DFT results

We ran DFT-r2SCAN on SnK<sub>2</sub>P<sub>2</sub>O<sub>7</sub> in P2<sub>1</sub>/c, no. 14 and found that its average Bader charge of K is 0.88 e, its average Bader charge of Sn is 1.47 e, its average Bader charge of P is 3.85 e and its average Bader charge of O is -1.56 e.

We ran r2SCAN+U on Pt<sub>3</sub>Cu<sub>2</sub>O<sub>8</sub> in C2/m, no. 12 and found that its average Bader charge of Cu is 1.24 e, its average Bader charge of Pt is 1.61 e and its average Bader charge of O is -0.91 e.

When InAu<sub>2</sub>La<sub>8</sub> in C2/m, no. 12 is calculated with DFT-r2SCAN, the average Bader charge of La is 0.73 e, the average Bader charge of Au is -2.04 e and the average Bader charge of In is -1.77 e.

We ran r2SCAN+rVV10 on VSe2 in Fmm2 and found that its average Bader charge of V is 1.36 e and its average Bader charge of Se is -0.68 e.

When SnSc<sub>2</sub>N in R-3m, no. 166 is calculated with DFT-r2SCAN, the average Bader charge of Sc is 1.59 e, the average Bader charge of Sn is -1.13 e and the average Bader charge of N is -2.05 e.

When Al<sub>8</sub>ScLa<sub>7</sub>O<sub>24</sub> in Pm-3m, no. 221 is calculated with DFT-r2SCAN, the average Bader charge of La is 2.15 e, the average Bader charge of Sc is 2.14 e, the average Bader charge of Al is 2.60 e and the average Bader charge of O is -1.58 e.

When Ba2ScInS5 in Cmc21 is calculated with r2SCAN+rVV10, the average Bader charge of Ba is 1.48 e, the average Bader charge of Sc is 1.88 e, the average Bader charge of In is 1.30 e and the average Bader charge of S is -1.23 e.

We ran r2SCAN+rVV10 on C<sub>31</sub>H<sub>16</sub>BF<sub>13</sub>N<sub>2</sub> in P1, no. 1 and found that its average Bader charge of C is 0.28 e, its average Bader charge of H is 0.07 e, its average Bader charge of B is 2.43 e, its average Bader charge of N is -1.51 e and its average Bader charge of F is -0.70 e.

We ran DFT-r2SCAN on Pt<sub>5</sub>Ni in P4/mmm, no. 123 and found that its average Bader charge of Ni is 0.49 e and its average Bader charge of Pt is -0.10 e.

We ran DFT-r2SCAN on AlGaAu<sub>5</sub> in Imma, no. 74 and found that its average Bader charge of Au is -0.55 e, its average Bader charge of Ga is 0.65 e and its average Bader charge of Al is 2.11 e.

When C<sub>10</sub>H<sub>11</sub>NO<sub>4</sub> in P-1, no. 2 is calculated with r2SCAN+rVV10, the average Bader charge of C is 0.48 e, the average Bader charge of H is 0.13 e, the average Bader charge of O is -1.23 e and the average Bader charge of N is -1.32 e.

We ran r2SCAN+rVV10 on chalcopyrite CuGaTe2 in I-42d and found that its average Bader charge of Cu is 0.20 e, its average Bader charge of Ga is 0.68 e and its average Bader charge of Te is -0.44 e.

When Cu3AsS in P21/m is calculated with DFT-r2SCAN, the average Bader charge of Cu is 0.40 e, the average Bader charge of As is -0.43 e and the average Bader charge of S is -0.77 e.

When C8H2CdCl2O4 in P21/c is calculated with r2SCAN+rVV10, the average Bader charge of Cd is 1.43 e, the average Bader charge of H is 0.13 e, the average Bader charge of C is 0.46 e, the average Bader charge of O is -1.24 e and the average Bader charge of Cl is -0.19 e.

When C7H6ClN5Zn in Cc is calculated with r2SCAN+rVV10, the average Bader charge of Zn is 1.23 e, the average Bader charge of C is 0.31 e, the average Bader charge of N is -0.66 e, the average Bader charge of H is 0.10 e and the average Bader charge of Cl is -0.68 e.

We ran DFT-r2SCAN on ScZr2 in C2/m and found that its average Bader charge of Sc is 1.09 e and its average Bader charge of Zr is -0.55 e.

We ran DFT-r2SCAN on ScSrAsH<sub>2</sub> in Cmcm, no. 63 and found that its average Bader charge of Sr is 1.48 e, its average Bader charge of Sc is 1.72 e, its average Bader charge of As is -1.73 e and its average Bader charge of H is -0.73 e.

We ran r2SCAN+U on Mn3V2O8 in I-4 and found that its average Bader charge of Mn is 1.61 e, its average Bader charge of V is 2.27 e and its average Bader charge of O is -1.17 e.

When AlFe<sub>3</sub> in Immm, no. 71 is calculated with DFT-r2SCAN, the average Bader charge of Fe is -0.44 e and the average Bader charge of Al is 1.31 e.

We ran DFT-r2SCAN on SnPt<sub>5</sub>Mn<sub>2</sub> in Pbam, no. 55 and found that its average Bader charge of Mn is 1.07 e, its average Bader charge of Pt is -0.62 e and its average Bader charge of Sn is 0.95 e.

We ran DFT-r2SCAN on Ga<sub>2</sub>Cu<sub>2</sub>TeS<sub>3</sub> in C2, no. 5 and found that its average Bader charge of Cu is 0.46 e, its average Bader charge of Ga is 1.13 e, its average Bader charge of Te is -0.46 e and its average Bader charge of S is -0.91 e.

We ran DFT-r2SCAN on Ni<sub>5</sub>Fe in C2/m, no. 12 and found that its average Bader charge of Fe is 0.49 e and its average Bader charge of Ni is -0.10 e.

We ran DFT-r2SCAN on PdNi<sub>3</sub>Ti<sub>2</sub>ZrAs<sub>4</sub> in Pm, no. 6 and found that its average Bader charge of Zr is 1.66 e, its average Bader charge of Ti is 1.44 e, its average Bader charge of Ni is -0.17 e, its average Bader charge of Pd is -0.58 e and its average Bader charge of As is -0.86 e.

When AuCs<sub>3</sub>S in Pnma, no. 62 is calculated with r2SCAN+rVV10, the average Bader charge of Cs is 0.75 e, the average Bader charge of Au is -0.80 e and the average Bader charge of S is -1.45 e.